1. OsCrAcO₆ (P312): r2SCAN+U energy above the ground-state hull 19 meV per atom, N(EF) 0.08 per eV per atom, unrenormalized Sommerfeld coefficient γ0 1.71 mJ/(mol K²), crystallographic density Dx 7.58 g/cm³, formation energy per atom including spin-orbit coupling -2.322 eV per atom